Simulation summary

Calculations on CaAs2O6 [P-31m] (temperature: 300) with hybrid DFT (HSE06) yield a HSE06 κph(300 K) along the crystallographic c axis from the Peierls–Boltzmann equation of 7.52 W m⁻¹ K⁻¹. With hybrid DFT (HSE06), we obtain for chalcopyrite AgAlSe2 [#122] (temperature: 300) a HSE06 κph(300 K) along the crystallographic c axis from the Peierls–Boltzmann equation of 1.04 W m⁻¹ K⁻¹.